## C₅H₉GdN₂O₈ (C222₁)
r2SCAN+rVV10 results
N 2p orbital occupancy per atom: 4.1
DOS-weighted average of E − E_VBM over occupied N 2p states: -5.23 eV
H 1s orbital occupancy per atom: 0.7
DOS-weighted average of E − E_VBM over occupied H 1s states: -5.90 eV
Gd 5d orbital occupancy per atom: 1.2
DOS-weighted average of E − E_VBM over occupied Gd 5d states: -3.81 eV

## Sc4FeRu3 (I4/mmm)
r2SCAN with spin–orbit coupling results
magnetic anisotropy constant K: 0.17 MJ/m³
magnetic anisotropy energy (MAE): 0.14 meV per magnetic atom

## Y₂ScCS₂ (P6₃/mmc)
DFT (r2SCAN) results
remark: the magnetic order is undecided
magnetic moment: 0.09 μ_B/atom

## ordered Sn₀.₅Ge₀.₅Te (R3m), H interstitial defect (Hᵢ)
r2SCAN+rVV10 with HSE06 band edges results
acceptor level (0/-) above E_v: 0.01 eV
acceptor level (0/-) below E_c: 0.27 eV

## CaZnTi2O6 (R3)
DFT (r2SCAN) results
magnetic moment: 0.00 μ_B/atom

## YGaTeO₆ (P3̄1c)
DFT (r2SCAN) results
hydrostatic pressure coefficient of the energy gap: 44.7 meV/GPa
calculated ∂E_g/∂(ln V): -7.02 eV
calculated hydrostatic deformation potential of the lowest direct gap (dE/d ln V): -7.29 eV
K: 157 GPa

## Ag(111) [Fm3̄m]/InAs(110) [F4̄3m] interface, coincidence cell 3
r2SCAN+rVV10 results
remark: this method failed a lab check: work of separation
interfacial work of separation: 1.16 J m⁻²

## Pt₃Ge(101) [I4/mcm]/Zr₃Al₃C₅(0001) [P6₃/mmc] interface
r2SCAN+rVV10 results
interfacial work of separation: 3.75 J m⁻²
shortest interatomic distance across the interface: 2.34 Å
interfacial contact potential: 2.39 eV

## ordered Cd₀.₂₅Zn₀.₇₅Te (P4̄3m), N-on-Te substitution (N_{Te}), in the growth limit that most favours this defect
r2SCAN+rVV10 with HSE06 band edges results
midgap formation energy: 1.91 eV

## KTl₂Zn₂F₇ (I4/mmm)
DFT (r2SCAN) results
hole eff. mass (ab plane): 1.3 m0
hole effective mass along the c axis: 41 m0

## CaCuP (P6₃/mmc), Li-on-Ca substitution (Li_{Ca})
r2SCAN with HSE06 band edges results
acceptor level (0/-) above E_v: 0.01 eV
acceptor level (0/-) below E_c: 0.40 eV

## tantalum dioxide (Immm), reaction: anode_Li
the RPA on a reaction (on r2SCAN's orbitals, with some energies from r2SCAN+rVV10) results
remark: from its rivals
RPA-calculated mean Li half-cell voltage on discharge to 0.05 V: 0.97 V

## In(101) [I4/mmm]/B₆As(101̄1) [R3̄m] interface
r2SCAN+rVV10 results
remark: this method failed a lab check: work of separation
interfacial work of separation: 1.86 J m⁻²

## Ge₂N₂S (I4/mmm)
PET-OMAD-S (machine-learned potential) results
E_form: 0.15 eV/atom

## Ca3SbBO3 (P63/mmc)
hybrid DFT (HSE06) results
calculated E_g: 2.90 eV

## pyrite-type MnTe2 (Pa-3)
revPBE+D3 results
remark: D3 may have made this false
lattice parameter a: 6.442 Å
experiment: a = 6.95 Å (C2 (pyrite type), diffraction)

## (011) WTe₅ surface (Cmcm)
r2SCAN+rVV10 results
workfunction: 4.49 eV

## MnGeTe2 (R-3m)
DFT (r2SCAN) results
maximum local magnetic moment: 4.41 Bohr magnetons
spontaneous magnetization: 0.00 T
E(lowest non-FM order) − E(FM): -28.4 meV per magnetic atom

## In9Sn2Bi (P4/mmm)
DFT (r2SCAN) results
In 5s orbital occupancy per atom: 1.4
In 5s-band center vs. E_F (occupied states): -4.38 eV
In 5p orbital occupancy per atom: 1.6
In 5p-band center vs. E_F (occupied states): -3.73 eV
Sn 5s orbital occupancy per atom: 1.6
Sn 5s-band center vs. E_F (occupied states): -6.45 eV

## NdCuMgSe₃ (P2₁/m)
r2SCAN shifted to the HSE06 gap results
long-wavelength refractive index: 2.72
high-frequency dielectric constant: 7.39
n(589 nm): 3.00
birefringence Δn at long wavelengths: 0.167
birefringence at a wavelength of 589 nm: 0.210
direct absorption onset at α = 1 μm⁻¹: 1.97 eV

## P3121 GeO2(10-10) on P-3m1 Ba3MgNb2O9(0001)
r2SCAN+rVV10 results
shortest interatomic distance across the interface: 1.77 Å
potential step due to the interface dipole: 4.05 eV

## ordered Hg₀.₅Cd₀.₅Te₀.₂S₀.₈ (P4̄)
r2SCAN+rVV10 results
shear modulus: 14 GPa
Young's modulus E: 40 GPa

## La₃WN₅ (I4/mcm), electrons as charge carriers
HSE06 with spin–orbit coupling results
S at carrier concentration 1e+18 cm⁻³ and T = 600 K: -723 uV/K
S at carrier concentration 1e+19 cm⁻³ and T = 600 K: -524 uV/K
S at carrier concentration 1e+20 cm⁻³ and T = 600 K: -328 uV/K
S at carrier concentration 1e+21 cm⁻³ and T = 600 K: -140 uV/K

## Y₂Pd₅Sn₂ (P4/mmm)
DFT (r2SCAN) results
unscreened intraband plasma energy: 3.60 eV
minimum Drude plasma frequency over polarization directions: 2.77 eV
lowest plasmon frequency: 11.72 eV
−ε′/ε″ (633 nm): 0.54
total solar absorptance of an opaque surface: 41 %
visible light transmission (VLT) through a 10 nm film: 31 %